First-principles data

Crystal; Space group; Theory; Number density of carriers of each sign without doping at 900 K [cm^-3]
Ba3Ga2O6; I4/mmm; r²SCAN + SOC; 2.4e+16